* ScAlP (space group P4/nmm, No. 129): r²SCAN+rVV10 volume 18 Å³/atom
* t-ZrO₂, ruthenium at the zirconium position: r²SCAN with HSE06 band edges (remark: further charges may be stable) transition level above valence band (-1/-4) 4.19 eV, transition level below conduction band (-1/-4) 1.52 eV
* La₂AgSi₃ (space group Imm2, No. 44): r²SCAN bulk modulus 86 GPa
* Tl₂Pb₃ZrSe₆ (space group C2/m, No. 12): r²SCAN+rVV10 formation energy -0.8 eV/atom